Calculated properties

[DFT (r2SCAN)] Sc₂GeN in P6₃/mmc, neutral N vacancy (VN): change of the net moment by a vacancy = 0.00 μB
[DFT (r2SCAN)] Lu₂Zn₄ThO₄S₅ in I4̄m2, neutral O vacancy (VO): change of the net moment by a vacancy = 0.00 μB
[DFT (r2SCAN)] CoPt3 in Pm-3m, neutral Co vacancy: change of the net moment by a vacancy = -3.36 μB
[DFT (r2SCAN)] Bi₅Ru₂O₁₂ in C2/m, neutral Bi vacancy (VBi): change of the net moment by a vacancy = 0.96 μB
[DFT (r2SCAN)] Mg2SiSe4 in I-4, neutral Se vacancy: change of the net moment by a vacancy = 0.00 μB
[r2SCAN+rVV10] Rb2CuTaTe4 in Fddd, neutral Cu vacancy: change of the net moment by a vacancy = 0.00 μB
[DFT (r2SCAN)] Rb2Ga2O(BO3)2 in P21/c, neutral Ga vacancy: change of the net moment by a vacancy = 1 μB
[DFT (r2SCAN)] Ba3Sc2Cr2As2O5 in I4/mmm, neutral O vacancy: change of the net moment by a vacancy = 0.04 μB
[hybrid DFT (HSE06)] ZnBeO₂ in Pna2₁, neutral O vacancy (VO): change of the net moment by a vacancy = 0.00 μB